Computed values

r2SCAN gives ScAu2Al (space group Fm-3m) a N_3d(E$_{F}$) of Sc in states/(eV·Sc atom) of 0.81, a N_5d(E$_{F}$) of Au in states/(eV·Au atom) of 0.11 and a N_3p(E$_{F}$) of Al in states/(eV·Al atom) of 0.45. r2SCAN predicts that intermetallic Ca$_{3}$NiIn$_{3}$Sn$_{2}$ (space group P-62m, #189) has a N_3d(E$_{F}$) of Ca in states/(eV·Ca atom) of 0.20, a N_3d(E$_{F}$) of Ni in states/(eV·Ni atom) of 0.17, a N_5s(E$_{F}$) of In in states/(eV·In atom) of 0.048, a N_5p(E$_{F}$) of In in states/(eV·In atom) of 0.23, a N_5s(E$_{F}$) of Sn in states/(eV·Sn atom) of 0.006 and a N_5p(E$_{F}$) of Sn in states/(eV·Sn atom) of 0.35.